Simulation summary

Task: estimate the PBEsol result for LaNiGa2 (Cmcm, no. 63).
Answer: mass density 7.30 g/cc and DOS at EF 0.89 per eV per atom

Task: estimate the PBEsol result for TiSiO4 (F-43m, no. 216).
Answer: average ε∞ 2.597, isotropically averaged refractive index n(λ → ∞) 1.612 and Δn (ne − no) 0.000

Q: What does PET-OMAD-S (machine-learned potential) give for Ga2NAs (P-4m2, no. 115)?
A: The Voigt–Reuss–Hill shear modulus is 61.35 GPa, the isotropic Young's modulus in the Voigt–Reuss–Hill (VRH) scheme is 153.7 GPa, the single-crystal elastic constant C11 is 213.1 GPa, the single-crystal elastic constant C12 is 34.19 GPa, the single-crystal elastic constant C13 is 65.26 GPa and the single-crystal elastic constant C33 is 177.9 GPa.

Q: What does PBE+D3(BJ) give for rock-salt BaTe (Fm-3m) (+2% biaxial strain in the (110) plane)?
A: The reciprocal of the direction-averaged inverse hole effective mass is 0.285 m_e, the energy relative to the unstrained structure is 6.536 meV per atom and the mean biaxial stress (tension positive) is 1.194 GPa.